| formula | symmetry | functional | remark | result |
|---|---|---|---|---|
| CeSm3N4 | Cmmm, No. 65 | DFT-r2SCAN | - | volume of the unit cell 258.1 Å³; number of formula units Z 2; volume per atom 16.13 Å³ |
| VSnO2 | R-3m, No. 166 | HISS | - | volume of the unit cell (hexagonal axes, 12 atoms) 161.4 Å³ |
| LaCuGa3 | I4mm, No. 107 | WC | - | volume of the unit cell 187.8 Å³; number of atoms in the cell 10 |
| LuMnO3 | P63cm, No. 185 | r2SCAN+U | - | volume of the unit cell 358.8 Å³; number of formula units Z 6 |
| Hf3Zr2TiN6 | C2/m, No. 12 | MACE-MPA-0 (machine-learned potential) | - | volume of the unit cell (24 atoms) 278.1 Å³; volume per atom 11.59 Å³ |
| Gd2ZnTiO6 | P21/c, No. 14 | DFT-r2SCAN | - | volume of the unit cell 233.0 Å³; number of formula units Z 2 |
| ZrAuCd2 | P4/mmm | SCAN | - | volume of the unit cell (Z = 1) 79.19 Å³ |
| Ga4N3As | Pmm2, No. 25 | HSEsol | - | volume of the unit cell (8 atoms) 106.7 Å³; volume per atom 13.34 Å³ |
| GeCAs2O | Cc, No. 9 | MACE-MPA-0 (machine-learned potential) | - | volume of the unit cell 357.6 Å³; number of formula units Z 4 |
| ThRuGa | P-62m, No. 189 | DFT-r2SCAN | - | volume of the unit cell (Z = 3) 181.3 Å³; volume per atom 20.14 Å³ |
| Mg2ZnBN3 | P63/mmc, No. 194 | DFT-r2SCAN | - | volume of the unit cell (Z = 2) 168.8 Å³ |
| TaPt4S7Se3 | P3m1, No. 156 | r2SCAN+D3(BJ) | - | volume of the unit cell (15 atoms) 296.6 Å³ |
| Pt3Sb2 | Ibam, No. 72 | r2SCAN+D4 | - | volume of the unit cell (Z = 4) 382.0 Å³ |
| Ag2AuIn4 | C2/m, No. 12 | MS-PBEl | - | volume of the unit cell 321.1 Å³; number of atoms in the cell 14; volume per atom 22.93 Å³ |
| Be2Ta | P6/mmm, No. 191 | DFT-PBEsol | - | volume of the unit cell (3 atoms) 33.67 Å³; volume per atom 11.22 Å³ |
| MgY2O4 | Imma, No. 74 | r2SCAN+D3(BJ)-ATM | - | volume of the unit cell 388.5 Å³; number of formula units Z 4 |
| HfNi2Si2 | I4/mmm, No. 139 | DFT-PBEsol | - | volume of the unit cell (Z = 2) 132.3 Å³ |
| Ag3PtAu2 | C2 | DFT-PBEsol | - | volume of the unit cell (Z = 2) 196.8 Å³ |
| HfTiSn | I4mm, No. 107 | optB88-vdW | - | volume of the unit cell (Z = 2) 123.4 Å³ |
| L21 MnNi2Si | - | DFT-PBEsol | - | volume of the unit cell 178.4 Å³; number of atoms in the cell 16 |
| trirutile Al2TeO6 | - | DFT-HSE06 | - | volume of the unit cell 172.3 Å³; number of formula units Z 2 |
| CaHf2W2S6 | P4/mmm, No. 123 | CHGNet 0.3.0 (machine-learned potential) | - | volume of the unit cell 210.9 Å³; number of formula units Z 1; volume per atom 19.17 Å³ |
| GeSi7 | P-43m | DFT-r2SCAN | - | volume of the unit cell 163.2 Å³; number of atoms in the cell 8 |
| BiIn2GaO6 | R3, No. 146 | DFT-PBE | - | volume of the unit cell (hexagonal axes) 399.3 Å³; number of formula units Z 3 |
| CSe2 | Pbcn | MACE-MPA-0+D3(BJ) (machine-learned potential) | doubtful: it relaxed to a cell whose proportions differ from the given one's by over 8% | volume of the unit cell 342.6 Å³; number of atoms in the cell 12 |
| SiOCl2 | P-1, No. 2 | r2SCAN+D4 | - | volume of the unit cell (Z = 4) 382.7 Å³ |
| Ba5Zn | P4/mmm, No. 123 | DFT-r2SCAN | - | volume of the unit cell 331.1 Å³; number of formula units Z 1 |
| Ba2TaSnO6 | P4/mmm, No. 123 | SevenNet-0 (machine-learned potential) | - | volume of the unit cell 149.1 Å³; number of atoms in the cell 10 |
| MgHf2Nb | Pmm2, No. 25 | DFT-r2SCAN | - | volume of the unit cell (4 atoms) 83.78 Å³ |
| Co2MnAl4 | I4mm | HSE03 | not the ground state; doubtful | volume of the unit cell (Z = 2) 177.7 Å³ |
| Zr2TiSi2 | P4/mbm, No. 127 | DFT-PBEsol | - | volume of the unit cell 172.4 Å³; number of formula units Z 2 |
| LiAlSiO4 | Pnma, No. 62 | DFT-r2SCAN | - | volume of the unit cell (28 atoms) 252.6 Å³ |